Fe3Co5 (Pmm2, no. 25) by PBE => unit cell volume 91.05 Å³, number of formula units Z 1, volume per atom 11.38 Å³
Sb2O5 (P2_1/c, no. 14) by SevenNet-0 (machine-learned potential) => unit cell volume 166.3 Å³, number of formula units Z 2
LaInAl (P-6m2, no. 187) by PET-OMat-S (machine-learned potential) => unit cell volume 78.82 Å³, number of formula units Z 1
IrIn3 (Pnma, no. 62) by r2SCAN => unit cell volume (16 atoms) 334.5 Å³
CdSnO2 (P4/nmm, no. 129) by r2SCAN+rVV10 => unit cell volume 126.9 Å³, number of atoms in the cell 8
rock-salt ErSb (Fm-3m) by PBE => unit cell volume (Z = 4) 243.5 Å³
VAu5 (P2/m, no. 10) by PBEsol => unit cell volume (Z = 1) 99.75 Å³
Ti2S (P6_3/mmc, no. 194) by r2SCAN => unit cell volume (Z = 2) 96.34 Å³